DFT results

## BaSrPtZn [R3m, No. 160], (0001)-oriented surface, terminated by Ba over PtZn and, on the other side, terminated by Sr over PtZn
r²SCAN+rVV10 results
avg. surface energy γ_s: 0.32 J m⁻²
energy per unit area to cleave the crystal: 40.0 meV Å⁻²
average isotropic surface stress (positive = tensile): -0.1 N/m

## SrCrF4 [I4/mcm, No. 140], (101)-oriented surface, terminated by F over Cr and, on the other side, terminated by F over Sr
r²SCAN+U results
avg. surface energy γ_s: 0.67 J m⁻²
filled surface-state level above E_v: 0.27 eV
unoccupied surface-state depth (E_c − E_ss): 0.22 eV
average isotropic surface stress (positive = tensile): 0.0 N/m

## quadruple perovskite SrCu3Fe4O12 [Im-3], (110) surface, ending in 2 O over O and, on the other side, ending in 2 O over Cu2Fe2O2
DFT (r2SCAN) results
avg. surface energy γ_s: 0.98 J m⁻²
average isotropic surface stress (positive = tensile): 2.0 N/m

## Mo4Co2C [Fd-3m], (110) surface, ending in 2 Mo over MoC and, on the other side, ending in Co over Mo3Co2C
DFT (r2SCAN) results
avg. surface energy γ_s: 3.00 J m⁻²
average isotropic surface stress (positive = tensile): 3.1 N/m

## ThCoGa [P-62m, No. 189], (11-21)-oriented surface, terminated by Ga over Co and, on the other side, terminated by 2 Co over 2 Th
DFT (r2SCAN) results
avg. surface energy γ_s: 1.37 J m⁻²
average isotropic surface stress (positive = tensile): 1.7 N/m

## TiRu7O16 [Immm, No. 71], (011)-oriented surface, terminated by O over RuO2, O, Ru, O, RuO2, O, Ru and O and, on the other side, terminated by Ru over O and TiO2
DFT (r2SCAN) results
avg. surface energy γ_s: 1.68 J m⁻²
average isotropic surface stress (positive = tensile): 0.4 N/m

## Ag3Ga2AlSe6 [I-4, No. 82], (105)-oriented surface, terminated by Ag over Se, Ag, AlSe, Se, GaSe, Ag, Se, Ag and AlSe and, on the other side, terminated by GaSe over Se, GaSe, Ag, Se, Ag and GaSe
DFT (r2SCAN) results
avg. surface energy γ_s: 0.40 J m⁻²
filled surface-state level above E_v: 0.17 eV
average isotropic surface stress (positive = tensile): 0.2 N/m

## Cu2AlS3 [Imm2, No. 44], (011)-oriented surface, terminated by Cu over S and Al and, on the other side, terminated by S over Cu, S and Al
DFT (r2SCAN) results
avg. surface energy γ_s: 0.55 J m⁻²
average isotropic surface stress (positive = tensile): -0.2 N/m

## CaAgF3 [Pnma, No. 62], (010)-oriented surface, terminated by F over Ca and, on the other side, terminated by AgF over F
DFT (r2SCAN) results
avg. surface energy γ_s: 0.51 J m⁻²
filled surface-state level above E_v: 0.30 eV
average isotropic surface stress (positive = tensile): 0.1 N/m

## NdAu2Ge2 [I4/mmm], (101) surface, ending in Au over Ge and, on the other side, ending in Nd over Au
DFT (r2SCAN) results
avg. surface energy γ_s: 0.98 J m⁻²
average isotropic surface stress (positive = tensile): 0.9 N/m

## AlNb4Te4Se4 [F-43m, No. 216], (311)-oriented surface, terminated by Nb over Se, Se (out of TeSe2) and Nb and, on the other side, terminated by TeSe (out of TeSe2) over Al
r²SCAN+rVV10 results
avg. surface energy γ_s: 0.61 J m⁻²
average isotropic surface stress (positive = tensile): 0.5 N/m

## La4As3 [I-43d, No. 220], (110)-oriented surface, terminated by As over LaAs and, on the other side, terminated by LaAs over 2 La
r²SCAN+rVV10 results
avg. surface energy γ_s: 1.13 J m⁻²
average isotropic surface stress (positive = tensile): 0.2 N/m

## Ba3InGaSn2 [Imm2, No. 44], (011)-oriented surface, terminated by Ba over Sn and Ga and, on the other side, terminated by Ba over Ba and Sn
DFT (r2SCAN) results
avg. surface energy γ_s: 0.72 J m⁻²
average isotropic surface stress (positive = tensile): 0.3 N/m

## Hf4C3N [R-3m], (10-11) surface, ending in Hf over C, Hf, C, Hf and C and, on the other side, ending in N over Hf
DFT (r2SCAN) results
avg. surface energy γ_s: 4.20 J m⁻²
average isotropic surface stress (positive = tensile): -2.0 N/m

## Ta3SiC2 [P63/mmc, No. 194], (0001)-oriented surface, terminated by Ta over C and, on the other side, terminated by Si over Ta
DFT (r2SCAN) results
avg. surface energy γ_s: 2.58 J m⁻²
average isotropic surface stress (positive = tensile): 4.5 N/m

## Cu4SnP10 [R3m, No. 160], (02-21)-oriented surface, terminated by half a layer of P over Cu3P and, on the other side, terminated by half a layer of P over Sn, 3 P and CuP3
DFT (r2SCAN) results
avg. surface energy γ_s: 0.93 J m⁻²
average isotropic surface stress (positive = tensile): 1.2 N/m

## CoSi2 [Cmce], (001) surface, ending in 2 Si over Si and, on the other side, ending in Si over 2 Co
DFT (r2SCAN) results
avg. surface energy γ_s: 2.32 J m⁻²
average isotropic surface stress (positive = tensile): 0.7 N/m

## Cu2Ga2Te3S [C2, No. 5], (110)-oriented surface, terminated by Cu over Te and, on the other side, terminated by Te over Ga
r²SCAN+rVV10 results
avg. surface energy γ_s: 0.53 J m⁻²
average isotropic surface stress (positive = tensile): 0.4 N/m

## Co2B [I4/mcm, No. 140], (110)-oriented surface, terminated by Co over 2 B and, on the other side, terminated by 2 Co over Co
DFT (r2SCAN) results
avg. surface energy γ_s: 2.96 J m⁻²
average isotropic surface stress (positive = tensile): 2.5 N/m

## Y2NS [R-3m], (10-11) surface, ending in half a plane of Y over S and, on the other side, ending in half a plane of Y over N
DFT (r2SCAN) results
avg. surface energy γ_s: 1.47 J m⁻²
average isotropic surface stress (positive = tensile): 0.8 N/m

## V4SiC2 [Cmcm], (001) surface, ending in VSi over V and, on the other side, ending in V over C
DFT (r2SCAN) results
avg. surface energy γ_s: 2.61 J m⁻²
average isotropic surface stress (positive = tensile): 3.2 N/m

## LaPd4In2 [I4/mmm, No. 139], (001)-oriented surface, terminated by 2 In over LaPd4 and, on the other side, terminated by LaPd4 over 2 In
DFT (r2SCAN) results
avg. surface energy γ_s: 1.18 J m⁻²
average isotropic surface stress (positive = tensile): 0.6 N/m

## Y8C3O [R-3m], (10-17) surface, ending in 2 Y over CO and 2 Y and, on the other side, ending in 2 Y over 2 Y
r²SCAN+rVV10 results
avg. surface energy γ_s: 1.42 J m⁻²
average isotropic surface stress (positive = tensile): 0.8 N/m